Computed values

Crystal; Space group; Functional; Result
InTlNSb; P3m1; PBEsol; cell volume V (4 atoms) 92.31 Å³
Cd2Zn4S2TeSe3; Cm, monoclinic; HSE06; "unit cell volume 595.9 Å³; number of atoms in the cell 24; volume per atom 24.83 Å³"
AlB2-type tantalum diboride; P6/mmm, hexagonal; PBE; "unit cell volume (3 atoms) 27.71 Å³; volume per atom 9.235 Å³"
Ta3NbNi2; Fmm2; PET-OMat-S (machine-learned potential); "unit-cell volume 375.9 Å³; number of atoms in the cell 24; volume per atom 15.66 Å³"
AuAgTe4; P2/c, monoclinic; PBEsol; "unit-cell volume 322.3 Å³; number of atoms in the cell 12"
HfNbC2; R-3m, rhombohedral; MACE-MPA-0 (machine-learned potential); unit cell volume (hexagonal axes, Z = 3) 142.9 Å³
Ni2V2O7 (nickel pyrovanadate); C2/m, monoclinic; PET-OMat-S (machine-learned potential); "unit cell volume 270.5 Å³; number of atoms in the cell 22"
NbRu2; I4/mmm, tetragonal; PBE; volume of the unit cell (6 atoms) 92.42 Å³